* ScZrMnSi2 [C2/m]: r2SCAN (remark: With all its spins parallel, the crystal lies 100 meV per spin above this order in r2SCAN, which is far more than in the model. So its spins don't follow the model, and none of these values can be relied on) average manganese spin moment with its induced spin polarisation included 2.85 μ_B
* Cu(SO4)2 [C2/m]: r2SCAN+rVV10 average copper spin moment with its induced spin polarisation included 1 μ_B
* Sr2FeScO5 [Cmc21]: r2SCAN average iron spin moment with its induced spin polarisation included 4.84 μ_B
* V2CuGa [No. 47]: r2SCAN (remark: The state that began with all its spins parallel has moments of quite other sizes, and lies 117 meV per spin above this order in r2SCAN, which is far less than in the model. So its spins don't follow the model, and none of these values can be relied on) average vanadium spin moment with its induced spin polarisation included 1.53 μ_B
* K2CdNiF6 [No. 225]: r2SCAN+U average nickel spin moment with its induced spin polarisation included 2 μ_B
* TlMoCl6 [No. 166]: r2SCAN+U+rVV10 average molybdenum spin moment with its induced spin polarisation included 1 μ_B
* Ti2TaZn2 [No. 139]: r2SCAN average titanium spin moment with its induced spin polarisation included 0.60 μ_B
* LaYCo2Ga2 [P-3m1]: r2SCAN (remark: The state that began with all its spins parallel has lost its moments, and lies 76 meV per spin above this order in r2SCAN, which is far more than parallel spins do in the model. So its spins don't follow the model, and none of these values can be relied on) average cobalt spin moment with its induced spin polarisation included 1.21 μ_B